First-principles data

PET-OMAD-S (machine-learned potential) predicts that Pt$_4$Zr$_2$HfAs$_4$ [#121] has a unit-cell volume (Z = 2) of 449.7 Å³.

PET-MAD-S 1.6 (machine-learned potential) gives BaSrF2Cl2 [R-3m] a unit-cell volume (hexagonal axes, 18 atoms) of 460.4 Å³ and a volume per atom of 25.58 Å³.

r²SCAN+rVV10 predicts that HfPu$_2$Na$_3$Se$_6$ [#12] has a unit-cell volume of 601.0 Å³ and a number of atoms in the cell of 24.

r²SCAN gives SnAlAu$_2$Sr [#44] a unit-cell volume (Z = 2) of 234.3 Å³ and a volume per atom of 23.43 Å³.